DFT results

At the PET-MAD-S 1.6 (machine-learned potential) level, ZnPbSSe (P63mc, No. 186) shows a cell volume V (8 atoms) of 226.3 Å³.

According to rev-vdW-DF2, SbTeI (antimony telluroiodide) (C2/m, No. 12) has a cell volume V of 425.6 Å³ and a number of formula units Z of 4.

At the PBE level, PbLi2Sn (Fm-3m) shows a cell volume V (16 atoms) of 346.3 Å³ and a volume per atom of 21.65 Å³.

At the LDA level, Ca3La3As2PS3 (Cm) shows a cell volume V of 596.4 Å³ and a number of formula units Z of 2.

According to EAM (force field), Pt2Ni5CoFe6 (Amm2, No. 38) has a cell volume V of 321.6 Å³, a number of formula units Z of 2 and a volume per atom of 11.48 Å³.

At the PBE+D3(BJ) level, rock salt zinc oxide shows a cell volume V (Z = 4) of 79.64 Å³ and a volume per atom of 9.956 Å³.

At the r2SCAN+rVV10 level, NiCu5 (C2/m) shows a cell volume V of 133.0 Å³ and a number of atoms in the cell of 12.

According to r2SCAN, Zr4GaAlC2 (P-6m2) has a cell volume V of 137.6 Å³, a number of atoms in the cell of 8 and a volume per atom of 17.20 Å³.

At the HISS level, Ag2AuTi (I4/mmm, No. 139) (remark: doubtful: it relaxed to a cell whose proportions differ from the given one's by over 8%) shows a cell volume V (Z = 2) of 143.9 Å³.

According to PBEsol, In3La (Pm-3m, No. 221) has a cell volume V (4 atoms) of 104.2 Å³.

According to PBE+D3(BJ), ReMo3S5Te3 (Cm, No. 8) has a cell volume V of 469.3 Å³ and a number of atoms in the cell of 24.

According to LDA, GeFe2O4 (Fd-3m, No. 227) has a cell volume V of 569.6 Å³ and a number of atoms in the cell of 56.

According to r2SCAN, AlCa2SbO6 (C2/m, No. 12) has a cell volume V (Z = 2) of 221.0 Å³.

According to SCAN, Al2Hg2ScBa (P-3m1, No. 164) has a cell volume V of 147.2 Å³, a number of formula units Z of 1 and a volume per atom of 24.54 Å³.

At the PBE+D3(BJ) level, Sn4HfS8Se2 (P3m1, No. 156) shows a cell volume V (15 atoms) of 344.4 Å³.

At the PBE level, HfWN2 (P-6) shows a cell volume V (Z = 3) of 140.9 Å³.

According to BLYP, Ga6As (R-3m) has a cell volume V (hexagonal axes) of 1114 Å³, a number of formula units Z of 6 and a volume per atom of 26.51 Å³.

According to r2SCAN+rVV10, AuSiAs (R3m, No. 160) has a cell volume V (hexagonal axes, 9 atoms) of 200.6 Å³.

At the r2SCAN level, Sn3Li4 (Immm, No. 71) shows a cell volume V of 279.4 Å³ and a number of atoms in the cell of 14.

According to r2SCAN, Sn6Cu8Li15 (R-3m, No. 166) has a cell volume V (hexagonal axes) of 1307 Å³, a number of atoms in the cell of 87 and a volume per atom of 15.02 Å³.

At the r2SCAN level, CrW2B6 (P6/mmm, No. 191) shows a cell volume V (Z = 1) of 76.32 Å³.

At the PBEsol level, SnNbBa2O6 (P4/mmm, No. 123) shows a cell volume V (Z = 1) of 143.2 Å³.

At the PET-OMAD-S (machine-learned potential) level, In2Zr6N (Fm-3m, No. 225) shows a cell volume V (36 atoms) of 703.3 Å³.

At the HSE06 level, HgPbSe2 (Pmc21, No. 26) shows a cell volume V of 270.9 Å³, a number of atoms in the cell of 8 and a volume per atom of 33.86 Å³.